Simulation summary

orthorhombic lead zirconate (001)/tetragonal PZT 50/50 (110) [perovskite (100)] junction; r2SCAN+rVV10; work of separation 2.25 J/m^2; shortest distance across the interface 1.98 Å; interface dipole barrier -0.139 eV
Pm-3m VIr3(110) on F-43m InSb(110); r2SCAN+rVV10 (remark: this method failed a lab check: work of separation); work of separation 3.06 J/m^2
orthorhombic KAs(010)/tetragonal lutetium phosphate (100) junction; r2SCAN+rVV10; work of separation 0.376 J/m^2; shortest distance across the interface 2.54 Å; interface dipole barrier -1.37 eV
iridium(111) coating on alumina(0001) (corundum structure); r2SCAN+rVV10 (remark: this method failed a lab check: a work of adhesion's change between two substrates); work of separation 1.11 J/m^2; work of adhesion (capped at twice the metal surface energy) 1.11 J/m^2; contact angle 128 degrees
hexagonal calcium monophosphide (10-10)/cubic HfPdSn(110) junction; r2SCAN+rVV10; work of separation 2.18 J/m^2; shortest distance across the interface 2.44 Å; interface dipole barrier -1.85 eV
Im-3m Fe(110) on Aea2 Si2CN4(100); r2SCAN+rVV10 (remark: this method failed a lab check: work of separation); work of separation 1.95 J/m^2
tetragonal SrAu2O4(112)/tetragonal InGaSb2(100) [zincblende (110)] junction; r2SCAN+rVV10; work of separation 2.47 J/m^2; shortest distance across the interface 1.85 Å; interface dipole barrier 0.87 eV
tetragonal molybdenum disilicide (110)/hexagonal yttrium fluorosulfide (0001) junction; r2SCAN+rVV10 (remark: this method failed a lab check: work of separation); work of separation 0.651 J/m^2
hexagonal niobium disilicide (0001)/tetragonal BST50(110) [perovskite (100)] junction; r2SCAN+rVV10 (remark: this method failed a lab check: work of separation); work of separation 1.66 J/m^2
hexagonal cadmium(0001)/cubic yttrium oxide (110) junction; r2SCAN+rVV10 (remark: this method failed a lab check: work of separation); work of separation 0.747 J/m^2
hexagonal tantalum disilicide (10-10)/cubic diiridium phosphide (110) junction; r2SCAN+rVV10; work of separation 4.05 J/m^2; shortest distance across the interface 2.27 Å; work function difference (TaSi2 minus Ir2P) -1.27 eV
cubic platinum(111)/hexagonal ZrNi3(10-10) junction; r2SCAN+rVV10; work of separation 4.69 J/m^2; shortest distance across the interface 2.39 Å; work function difference (Pt minus ZrNi3) 0.897 eV
cubic zinc selenide (110)/cubic barium stannate (100) junction, fit 3; r2SCAN+rVV10; work of separation 0.749 J/m^2; shortest distance across the interface 1.99 Å; interface dipole barrier 0.838 eV
hexagonal CoSn(0001)/rhombohedral yttrium oxyfluoride (0001) junction, fit 2; r2SCAN+rVV10 (remark: this method failed a lab check: work of separation); work of separation 0.374 J/m^2
Sc(0001) on Nb2C(01−11) (anti-CdI2 structure); r2SCAN+rVV10; work of separation 3.57 J/m^2; work of adhesion (capped at twice the metal surface energy) 3.00 J/m^2; contact angle 0 degrees; interfacial separation 2.30 Å
cubic vanadium(110)/cubic aluminum arsenide (110) junction; r2SCAN+rVV10 (remark: this method failed a lab check: work of separation); work of separation 3.05 J/m^2